DFT results

Calculations on La₃BiTe₂ (Immm) with r²SCAN+rVV10 yield a shear modulus of 29.2 GPa, a Young's modulus of 74.9 GPa, a Poisson ratio of 0.28, a density of 7.04 g/cm³, a hydrostatic bulk modulus of 57.9 GPa and a universal anisotropy index of 3.1.
Calculations on PtAgAu (C2/m) with r2SCAN yield a shear modulus of 39.6 GPa, a Young's modulus of 110 GPa, a Poisson ratio of 0.39, a density of 16.7 g/cm³, a hydrostatic bulk modulus of 165 GPa and a universal anisotropy index of 1.6.
Calculations on Y3CoNi2Al3 (P-62m) with PBEsol yield a shear modulus of 35 GPa and a Young's modulus of 93 GPa.
Calculations on monoclinic InGaO3 (C2/m) with r2SCAN yield a shear modulus of 61 GPa and a Young's modulus of 163 GPa.
With r2SCAN, we obtain for Ba2AuO4 (I4/mmm) a shear modulus of 48.3 GPa, a Young's modulus of 126 GPa, a Poisson ratio of 0.31, a density of 7.76 g/cm³, a hydrostatic bulk modulus of 108 GPa and a universal anisotropy index of 0.38.
With r2SCAN, we obtain for Y₄NiPd₃ (Pm) a shear modulus of 26.5 GPa, a Young's modulus of 72.1 GPa, a Poisson ratio of 0.36, a density of 7.01 g/cm³, a hydrostatic bulk modulus of 86.1 GPa and a universal anisotropy index of 0.74.
Calculations on Sr₄SnSe₂S₃ (Imm2) with r2SCAN yield a shear modulus of 28 GPa and a Young's modulus of 71 GPa.
Calculations on RbLiTiF₆ (P2₁/c) with r2SCAN yield a shear modulus of 12 GPa and a Young's modulus of 32 GPa.
With r2SCAN, we obtain for Li₄MoFe₈ (I4/m) a shear modulus of 34 GPa and a Young's modulus of 88 GPa.
Calculations on K2BiMoO4(PO4) (Ibca) with r2SCAN yield a shear modulus of 19.3 GPa, a Young's modulus of 51.8 GPa, a Poisson ratio of 0.34, a density of 4.15 g/cm³, a hydrostatic bulk modulus of 52.3 GPa and a universal anisotropy index of 2.6.
With r2SCAN, we obtain for CaGe(PO₄)₂ (C2/c) a shear modulus of 61.9 GPa, a Young's modulus of 152 GPa, a Poisson ratio of 0.23, a density of 3.63 g/cm³, a hydrostatic bulk modulus of 82.1 GPa and a universal anisotropy index of 0.73.
With r2SCAN, we obtain for Co₃Si (P6₃/mmc) a shear modulus of 78 GPa and a Young's modulus of 209 GPa.
Calculations on Sr₃ZnON₂ (P4/mmm) with r2SCAN yield a shear modulus of 43.9 GPa, a Young's modulus of 111 GPa, a Poisson ratio of 0.26, a density of 4.80 g/cm³, a hydrostatic bulk modulus of 77.4 GPa and a universal anisotropy index of 0.51.
With r2SCAN, we obtain for LiTaO₂ (P6₃/mmc) a shear modulus of 118 GPa and a Young's modulus of 290 GPa.
With r²SCAN+U, we obtain for Ba₇Fe₇F₃₄ (C2/m) a shear modulus of 25.1 GPa, a Young's modulus of 65.7 GPa, a Poisson ratio of 0.31, a density of 4.54 g/cm³, a hydrostatic bulk modulus of 57.0 GPa and a universal anisotropy index of 0.16.
Calculations on CaVNiP₂ (I4̄m2) with r2SCAN yield a shear modulus of 37.9 GPa, a Young's modulus of 96.7 GPa, a Poisson ratio of 0.28, a density of 4.24 g/cm³, a hydrostatic bulk modulus of 61.0 GPa and a universal anisotropy index of 2.0.